- Nb: r²SCAN0 unit cell volume 35.88 Å³, number of atoms in the cell 2, volume per atom 17.94 Å³
- Ni4LaSi (Cmmm, no. 65): vdW-DF-cx unit cell volume 166.7 Å³, number of atoms in the cell 12, volume per atom 13.90 Å³
- Sc3Cu4 (I4/mmm): DFT-r2SCAN unit cell volume (Z = 2) 227.7 Å³
- As (Cmce, no. 64): PBE+D3(BJ) unit cell volume 173.9 Å³, number of atoms in the cell 8, volume per atom 21.73 Å³
- ZnGeO3 (P21/m, no. 11): rev-vdW-DF2 unit cell volume (Z = 2) 123.4 Å³
- BaBrI (F-43m): PBE+D3 unit cell volume 518.9 Å³, number of formula units Z 4
- tetragonal TiCaO3 perovskite: DFT-PBEsol unit cell volume (Z = 4) 221.3 Å³
- In6CoLa (P4/mmm, no. 123): DFT-PBEsol unit cell volume (8 atoms) 188.4 Å³
- In5Zn3 (Cmmm, no. 65): DFT-r2SCAN unit cell volume (Z = 2) 350.9 Å³
- BeSrN3 (P4/mbm, no. 127): DFT-PBE unit cell volume 269.8 Å³, number of formula units Z 4
- Hf3Te2 (I4/mmm, no. 139): HSE06+D3(BJ) unit cell volume 228.1 Å³, number of atoms in the cell 10
- NaC2Se2 (C2/m): DFT-PBEsol unit cell volume 488.8 Å³, number of atoms in the cell 20
- HfTi4CN4 (R3m, no. 160): MACE-MPA-0 (machine-learned potential) unit cell volume (hexagonal axes) 304.5 Å³, number of formula units Z 3
- Ru2CaP2 (I4/mmm, no. 139): DFT-r2SCAN unit cell volume (Z = 2) 161.3 Å³, volume per atom 16.13 Å³
- Hg2Sn2SeTe3 (Cmmm, no. 65): DFT-r2SCAN unit cell volume 462.4 Å³, number of formula units Z 2, volume per atom 28.90 Å³
- GaKGeS4 (P21, no. 4): DFT-r2SCAN unit cell volume (28 atoms) 755.4 Å³